Simulation summary

Task: estimate the r2SCAN+rVV10 result for CsLiCeSe3 in P21/m.
Answer: absolute value of eQV_zz/h at the lithium nucleus 0.040 MHz, highest pure quadrupole resonance frequency of lithium 0.023 MHz, EFG tensor eigenvalue Vzz for Ce 7.84 ×10²¹ V/m² and quadrupole asymmetry parameter for cerium 0.21

Task: estimate the HSE06 hybrid DFT result for DyLa2K3Te6 in C2/m (remark: 4f levels left out).
Answer: computed Eg^dir 2.57 eV, computed band gap including spin-orbit coupling 1.86 eV and computed direct gap Eg,dir with spin-orbit coupling included 2.45 eV

Task: estimate the r2SCAN+U result for InMn2BiO6 in R3.
Answer: formation energy relative to the convex hull 68 meV atom⁻¹, crystal density 7.39 g/cc and formation energy per atom including spin-orbit coupling -1.730 eV per atom

Q: What does r2SCAN+rVV10 give for PbSe(100) (Fm-3m) on MgSe(100) (Fm-3m)?
A: The W_sep is 0.383 J/m², the minimum interfacial distance is 2.87 angstrom and the dipole-induced potential shift at the interface is -0.113 eV.

Task: estimate the r2SCAN meta-GGA result for VNbB4 in Immm.
Answer: reflectivity for light of wavelength 450 nm 44 %, reflectivity for light of wavelength 550 nm 63 %, reflectivity for light of wavelength 633 nm 71 % and reflectivity for light of wavelength 650 nm 71 %

Task: estimate the HSE06 hybrid DFT result for Ga3PtY4 in Imm2 (at 1 GPa).
Answer: computed band gap Eg 0.00 eV

Task: estimate the r2SCAN meta-GGA result for AuCe2O2 in I4/mmm (remark: the magnetic order is undecided).
Answer: magnetic moment 0.42 μB/atom

Q: What does r2SCAN meta-GGA give for In2Al3N4Sb in R3m?
A: The minimum optical phonon frequency ω_min at the Γ point (imaginary modes negative) is 14.14 1/cm.

Q: What does HSE06 hybrid DFT give for WLi2F6 in P42/mnm?
A: The max abs(m) in W atomic spheres is 0.93 μ_B.

Q: What does r2SCAN meta-GGA give for ScLaSr2O5 in C2?
A: The magnetic moment is 0.00 μB/atom.

Task: estimate the DFT-LDA result for Fe2Co5Ni in I4/mmm (-3% uniaxial strain along [001]).
Answer: strain energy 4.444 meV atom⁻¹ and axial stress under uniaxial loading (tensile positive) -4.535 GPa

Q: What does r2SCAN+rVV10 give for RaAl2(CO3)2(OH)4·3H2O in P-1?
A: The electron occupation of the 2p subshell per oxygen atom is 5.0 and the occupied O 2p band centre relative to the VBM is -2.97 eV.

Task: estimate the r2SCAN meta-GGA result for Mo2Si in I4/mcm.
Answer: superconducting gap parameter Δ 0.78 meV, relative spread of the superconducting gap 37 %, λL 53 nm, coherence length ξ 71 nm, γ (with electron-phonon mass enhancement) 7.9 mJ/(K² mol of formula units) and electronic density of states N(EF) for both spin directions 0.67 per eV per atom

Q: What does r2SCAN+rVV10 shifted to the HSE06 gap give for PuNp3Rb4S8 in R-3m?
A: The ordinary refractive index at 589 nm is 3.16 and the refractive index nc at 589 nm is 2.21.

Task: estimate the HSE06 with spin–orbit coupling result for InSe2 in C2/m.
Answer: intrinsic S(900 K) along the σ_max axis 36 uV/K, 600 K undoped thermopower along the axis of second-highest σ -676 uV/K, 900 K undoped thermopower along the axis of second-highest σ -499 uV/K, undoped Seebeck coefficient along the third-best conducting direction at 600 K -574 uV/K and undoped Seebeck coefficient along the third-best conducting direction at 900 K -416 uV/K

Task: estimate the r2SCAN meta-GGA result for InAl3B4O12 in R32 (absolute temperature 600 K).
Answer: frequency at 50% cumulative lattice thermal conductivity for 100 nm grains 154 1/cm and frequency at 90% cumulative lattice thermal conductivity for 100 nm grains 426 1/cm

Q: What does mBJ give for Pb2CdS3 in Cmcm?
A: The computed band gap Eg is 1.33 eV.

Q: What does r2SCAN meta-GGA give for Zn3Ag2Pd in Cmmm?
A: The ρλ figure of merit along the worst transport axis is 8.52 ×10⁻¹⁶ Ω m².

Q: What does r2SCAN meta-GGA give for Ga9KCs2 in I-4m2?
A: The in-plane electron effective mass m*ab is 0.15 m_0 and the electron effective mass along [001] is 0.48 m_0.

Q: What does r2SCAN meta-GGA give for Ni2CuS4 in Fd-3m?
A: The average volume per atom is 15.5 Å³ per atom.

Task: estimate the r2SCAN with HSE06 band edges result for chlorine on the oxygen site in NASICON NaSn2P3O12 in R-3c (36f site, fractional coordinates 0.02, 0.19, 0.91).
Answer: (+/-) level relative to the valence band maximum 3.96 eV and (+/-) level's depth below the conduction band minimum 1.40 eV

Q: What does r2SCAN meta-GGA give for ordered Mg0.5Zn0.5O in Pmc21?
A: The cv at 298 K is 0.624 J g⁻¹ K⁻¹.

Q: What does r2SCAN+rVV10 give for SrCa4Te5 in I4/mmm (at 300 K)?
A: The third- to second-order force ratio F3/F2 in percent at classical thermal displacements is 20, the 4ph percentage of the scattering rate of heat-carrying modes is 11 and the tunnelling contribution as a percentage of thermal conductivity is 2.

Q: What does r2SCAN meta-GGA give for SrCaF4 in R-3m?
A: The computed band gap Eg is 7.62 eV.

Task: estimate the r2SCAN meta-GGA result for Ga3MnBa in Pm-3m.
Answer: density of electronic states at εF 0.089 per eV per atom

Q: What does r2SCAN with spin–orbit coupling give for SmKTe2 in R-3m?
A: The Seebeck coefficient Sa of the undoped material at 600 K is 110 uV/K, the Seebeck coefficient Sa of the undoped material at 900 K is -25 uV/K, the undoped c-axis Seebeck coefficient at 600 K is -684 uV/K and the undoped c-axis Seebeck coefficient at 900 K is -494 uV/K.

Task: estimate the rVV10 result for AlGaBaSe4 in P4/nbm (remark: doubtful: it includes the strain energy of another functional's geometry).
Answer: formation enthalpy -1.17 eV per atom

Q: What does PET-OMat-S (machine-learned potential) give for Sc4FeAl3 in P4/mmm?
A: The minimum optical phonon frequency ω_min at the Γ point (imaginary modes negative) is 94.67 1/cm.

Task: estimate the r2SCAN meta-GGA result for BiRhTi in F-43m (absolute temperature 600 K).
Answer: phonon thermal conductivity 5.5 W m-1 K-1, kL (no isotope scattering) 5.6 W m-1 K-1, κL at 100 nm grain size 3.6 W m-1 K-1, lattice thermal diffusivity (D_lat) 2.7 mm²/s, heat capacity at constant volume (Cv) 2.03 MJ/(m³ K) and heat-capacity-weighted anharmonic linewidth-to-frequency ratio in percent 1.5

Task: estimate the HSE06 hybrid DFT result for GaInCa6O2 in Fm-3m (remark: doubtful: the cell and its end members may not have kept one structure).
Answer: energy of mixing ΔE_mix (reference states: Ca3InO and Ca3GaO, both in space group Pm-3m) 2.335 meV atom⁻¹

Q: What does r2SCAN meta-GGA give for HfZrB in P2/m (+1.6% biaxial strain in the (001) plane, other dimensions held)?
A: The computed band gap Eg is 0.00 eV.

Task: estimate the r2SCAN meta-GGA result for Sn2Mg in C2/m (in the unit cell of InSn2).
Answer: avg. NN distance rNN 3.203 angstrom and average distance from the Mg site to its 12 nearest neighbors 3.274 angstrom